Simulation summary

[DFT-r2SCAN] LaC6N9 in Cmcm, (001) surface: E_surf = 0.10 J/m^2
[DFT-r2SCAN] monoclinic NaSrBO3 in P2_1/c, (100) surface plane, O-terminated, with O and NaSrB beneath: E_surf = 0.73 J/m^2
[DFT-r2SCAN] orthorhombic TiRuGe in Ima2, (110) surface plane, terminated by a half-occupied layer of Ru, with Ti beneath: E_surf = 2.09 J/m^2
[DFT-r2SCAN] monoclinic Sr4Nb5O15 in C2/m, (311) surface plane: E_surf = 1.33 J/m^2
[DFT-PBEsol] hexagonal In3P2As in P6_3mc, (10-10) surface plane, 7.3-Å-thick slab: E_surf = 0.53 J/m^2
[DFT-r2SCAN] orthorhombic GeO2 in Pna2_1, (100) surface plane, O-terminated, with Ge, O and O beneath: E_surf = 1.24 J/m^2
[DFT-HSE06] orthorhombic W2MoCo3 in Pmm2, (110) surface plane, 6.4-Å-thick slab (remark: doubtful: it includes the strain energy of another functional's geometry): E_surf = 2.79 J/m^2
[DFT-r2SCAN] trigonal Al38VN39 in P31m, (0001) surface plane: E_surf = 2.26 J/m^2
[r²SCAN+rVV10] trigonal GaSiS3 in P-31m, (10-13) surface plane: E_surf = 0.27 J/m^2
[HSE12s] monoclinic Ti2Te3 in C2/m, (010) surface plane, 7.5-Å-thick slab (remark: doubtful: it includes the strain energy of another functional's geometry): E_surf = 0.62 J/m^2
[DFT-r2SCAN] orthorhombic Ni2AgCu5 in Pmm2, (110) surface plane, 6.2-Å-thick slab: E_surf = 1.54 J/m^2
[MACE-MPA-0 (machine-learned potential)] InSbTe2 in R-3m, (10-10) surface, 7.7 Å film: E_surf = 0.21 J/m^2
[DFT-r2SCAN] monoclinic Ni2V4O9 in Cc, (10-2) surface plane: E_surf = 1.21 J/m^2
[r²SCAN+SOC] orthorhombic TaPd3 in Pmmn, (100) surface plane, 4.5-Å-thick slab (remark: doubtful: it includes the strain energy of another functional's geometry): E_surf = 1.88 J/m^2
[DFT-r2SCAN] hexagonal Ta3Se4 in P6_3/m, (11-20) surface plane, 10.0-Å-thick slab: E_surf = 1.44 J/m^2
[r²SCAN+rVV10] trigonal Ba6CoSc2Ta3O18 in P-3m1, (01-12) surface plane, treated as non-magnetic: E_surf = 1.45 J/m^2